Computed values

According to DFT-r2SCAN, In2Rh3Nb2 [#166] has a mean Nb Bader volume of 14.1 Å3, a mean Rh Bader volume of 19.1 Å3 and a mean In Bader volume of 20.5 Å3. According to r²SCAN+rVV10, C12H13B2N [P-1] has a mean C Bader volume of 10.3 Å3, a mean H Bader volume of 8.2 Å3, a mean B Bader volume of 3.4 Å3 and a mean N Bader volume of 10.6 Å3. At the DFT-r2SCAN level, LiRbO [#62] shows a mean Rb Bader volume of 25.6 Å3, a mean Li Bader volume of 3.3 Å3 and a mean O Bader volume of 21.7 Å3. According to r²SCAN+rVV10, C18H20CuN2O4 [#2] has a mean N Bader volume of 11.3 Å3, a mean H Bader volume of 5.9 Å3, a mean Cu Bader volume of 11.1 Å3, a mean C Bader volume of 9.5 Å3 and a mean O Bader volume of 14.6 Å3. At the r²SCAN+rVV10 level, K2CaMgSb2 [P-4m2] shows a mean K Bader volume of 25.4 Å3, a mean Ca Bader volume of 15.4 Å3, a mean Mg Bader volume of 9.4 Å3 and a mean Sb Bader volume of 66.1 Å3. According to DFT-r2SCAN, Pd3IrTi8 [#123] has a mean Ir Bader volume of 22.7 Å3 and a mean Pd Bader volume of 21.4 Å3. According to r²SCAN+U, Na2BaFeV2O8 [C2/m] has a mean Na Bader volume of 9.1 Å3, a mean Ba Bader volume of 23.3 Å3, a mean Fe Bader volume of 9.1 Å3, a mean V Bader volume of 7.3 Å3 and a mean O Bader volume of 15.8 Å3. According to DFT-r2SCAN, Zr3PtCu2Al3 [P-62m] has a mean Zr Bader volume of 15.0 Å3, a mean Pt Bader volume of 32.4 Å3, a mean Cu Bader volume of 22.8 Å3 and a mean Al Bader volume of 9.8 Å3. At the DFT-r2SCAN level, Ag2Ba3Si4 [#12] shows a mean Ba Bader volume of 28.2 Å3, a mean Ag Bader volume of 26.4 Å3 and a mean Si Bader volume of 27.0 Å3. At the DFT-r2SCAN level, ZnIrLa2C [#123] shows a mean La Bader volume of 23.0 Å3, a mean Ir Bader volume of 26.7 Å3, a mean Zn Bader volume of 27.1 Å3 and a mean C Bader volume of 11.8 Å3. At the DFT-r2SCAN level, HfLa4N5 [#79] shows a mean La Bader volume of 19.9 Å3, a mean Hf Bader volume of 12.4 Å3 and a mean N Bader volume of 15.9 Å3. According to DFT-r2SCAN, AlAu2La [#62] has a mean La Bader volume of 21.8 Å3, a mean Au Bader volume of 27.6 Å3 and a mean Al Bader volume of 10.0 Å3. According to r²SCAN+rVV10, PaRbI2Br8 [#2] has a mean Rb Bader volume of 29.3 Å3, a mean Pa Bader volume of 18.9 Å3, a mean I Bader volume of 44.1 Å3 and a mean Br Bader volume of 38.3 Å3. According to r²SCAN+rVV10, InTl2CsCl6 [#148] has a mean Cs Bader volume of 38.5 Å3, a mean Tl Bader volume of 35.2 Å3, a mean In Bader volume of 13.4 Å3 and a mean Cl Bader volume of 32.7 Å3. At the r²SCAN+rVV10 level, Cu2Ba2Te2S [#12] shows a mean Ba Bader volume of 27.2 Å3, a mean Cu Bader volume of 15.1 Å3, a mean Te Bader volume of 39.6 Å3 and a mean S Bader volume of 26.6 Å3. According to r²SCAN+rVV10, TiZnFr2S4 [#70] has a mean Fr Bader volume of 43.1 Å3, a mean Zn Bader volume of 13.2 Å3, a mean Ti Bader volume of 9.9 Å3 and a mean S Bader volume of 35.4 Å3. At the DFT-r2SCAN level, AlZr6P2 [#189] shows a mean Zr Bader volume of 17.6 Å3, a mean Al Bader volume of 21.5 Å3 and a mean P Bader volume of 24.4 Å3. At the DFT-r2SCAN level, Ho2CF2 [#164] shows a mean Ho Bader volume of 14.0 Å3, a mean C Bader volume of 18.9 Å3 and a mean F Bader volume of 12.3 Å3. At the DFT-r2SCAN level, InRuLa [#12] shows a mean La Bader volume of 23.4 Å3, a mean Ru Bader volume of 22.9 Å3 and a mean In Bader volume of 25.4 Å3. At the DFT-r2SCAN level, Y3IrIn3Si2 [P-62m] shows a mean Y Bader volume of 16.3 Å3, a mean Ir Bader volume of 26.2 Å3, a mean In Bader volume of 21.3 Å3 and a mean Si Bader volume of 27.7 Å3. According to r²SCAN+U+rVV10, VTl2LiCl5 [#36] has a mean Li Bader volume of 3.6 Å3, a mean Tl Bader volume of 29.6 Å3, a mean V Bader volume of 11.8 Å3 and a mean Cl Bader volume of 30.1 Å3. At the DFT-r2SCAN level, AcAlP2O8 [#12] shows a mean Al Bader volume of 3.1 Å3, a mean Ac Bader volume of 21.9 Å3, a mean P Bader volume of 2.7 Å3 and a mean O Bader volume of 14.8 Å3. According to r²SCAN+rVV10, Ba3Pd2Bi3 [Cmcm] has a mean Ba Bader volume of 29.0 Å3, a mean Pd Bader volume of 26.6 Å3 and a mean Bi Bader volume of 36.9 Å3. According to DFT-r2SCAN, PtSm2BaO5 [#127] has a mean Ba Bader volume of 22.7 Å3, a mean Sm Bader volume of 14.5 Å3, a mean Pt Bader volume of 18.4 Å3 and a mean O Bader volume of 12.4 Å3. According to DFT-r2SCAN, antiperovskite Ca3SnO [Pm-3m] has a mean Ca Bader volume of 14.4 Å3, a mean Sn Bader volume of 52.5 Å3 and a mean O Bader volume of 16.2 Å3. According to DFT-r2SCAN, VCu3O6 [#36] has a mean Cu Bader volume of 10.6 Å3, a mean V Bader volume of 7.7 Å3 and a mean O Bader volume of 14.2 Å3. At the r²SCAN+rVV10 level, NaBaIF2 [P4mm] shows a mean Na Bader volume of 9.4 Å3, a mean Ba Bader volume of 25.5 Å3, a mean I Bader volume of 55.1 Å3 and a mean F Bader volume of 17.9 Å3. At the DFT-r2SCAN level, barium tungsten oxide-II shows a mean Ba Bader volume of 23.6 Å3, a mean W Bader volume of 9.2 Å3 and a mean O Bader volume of 14.1 Å3. At the DFT-r2SCAN level, ReTaSi [#189] shows a mean Ta Bader volume of 13.1 Å3, a mean Re Bader volume of 17.9 Å3 and a mean Si Bader volume of 13.2 Å3. At the DFT-r2SCAN level, BiPd2Se3 [P-3m1] shows a mean Bi Bader volume of 25.3 Å3, a mean Pd Bader volume of 17.9 Å3 and a mean Se Bader volume of 24.3 Å3. According to DFT-r2SCAN, CaSbO2I [#63] has a mean Ca Bader volume of 13.4 Å3, a mean Sb Bader volume of 18.7 Å3, a mean O Bader volume of 14.3 Å3 and a mean I Bader volume of 42.4 Å3. According to DFT-r2SCAN, Ti3Nb2Ge4 [Pnma] has a mean Ti Bader volume of 10.5 Å3, a mean Nb Bader volume of 16.3 Å3 and a mean Ge Bader volume of 20.0 Å3.